{"compound": "Na₄TlF₅", "space_group": "No. 12", "method": "r2SCAN + SOC", "VB spin splitting [meV]": 0.00, "α (VB spin splitting) [eV Å]": 0.00, "conduction-band spin splitting [meV]": 0.00, "conduction-band spin-splitting coefficient α [eV Å]": 0.00}
{"compound": "Bi₂O₂BrCl", "space_group": "No. 99", "method": "r2SCAN + SOC", "VB spin splitting [meV]": 28, "conduction-band spin splitting [meV]": 10, "conduction-band spin-splitting coefficient α [eV Å]": 0.28}
{"compound": "C₈H₇KS₂", "space_group": "No. 14", "method": "r2SCAN + SOC", "VB spin splitting [meV]": 0.00, "α (VB spin splitting) [eV Å]": 0.00, "conduction-band spin splitting [meV]": 0.00, "conduction-band spin-splitting coefficient α [eV Å]": 0.00}
{"compound": "Rb₂Bi₂Ga₂O₇", "space_group": "No. 164", "method": "r2SCAN + SOC", "VB spin splitting [meV]": 0.00, "α (VB spin splitting) [eV Å]": 0.00, "conduction-band spin splitting [meV]": 0.00, "conduction-band spin-splitting coefficient α [eV Å]": 0.00}
{"compound": "C₇H₆Cl₄N₂O₂", "space_group": "No. 9", "method": "r2SCAN + SOC", "VB spin splitting [meV]": 0.00, "conduction-band spin splitting [meV]": 0.00}
{"compound": "zinc titanium nitride", "space_group": "No. 122", "method": "r2SCAN + SOC", "VB spin splitting [meV]": 14, "conduction-band spin splitting [meV]": 0.00}
{"compound": "K₂PO₄", "space_group": "No. 14", "method": "r2SCAN + SOC", "VB spin splitting [meV]": 0.00, "α (VB spin splitting) [eV Å]": 0.00, "conduction-band spin splitting [meV]": 0.00, "conduction-band spin-splitting coefficient α [eV Å]": 0.00}
{"compound": "CsAuPSe2S", "space_group": "C2/m", "method": "r2SCAN + SOC", "VB spin splitting [meV]": 0.00, "α (VB spin splitting) [eV Å]": 0.00, "conduction-band spin splitting [meV]": 0.00, "conduction-band spin-splitting coefficient α [eV Å]": 0.00}